Calculated properties

wurtzite CdTe (space group P63mc), uniaxially strained by -0.5% along [0001] by hybrid DFT (HSE06) -> lowest ω_opt(Γ) (< 0 if imaginary) 29.95 1/cm
V2MoO6 (space group P-31m) by MACE-MPA-0 (machine-learned potential) -> lowest ω_opt(Γ) (< 0 if imaginary) 96.87 1/cm
Sr2Zn (space group I4/mmm) by DFT (PBEsol) -> lowest ω_opt(Γ) (< 0 if imaginary) 75.67 1/cm, 300 K lattice-scattering resistivity in the basal plane 20.50 uOhm cm, phonon contribution to the c-axis resistivity at 300 K 20.58 uOhm cm, λe-ph 0.252, electronic mean free path at T = 300 K 10.14 nm
Zr5Ru3 (space group P4/mmm), uniaxially strained by -1.5% along [110] by DFT (PBEsol) -> lowest ω_opt(Γ) (< 0 if imaginary) 61.22 1/cm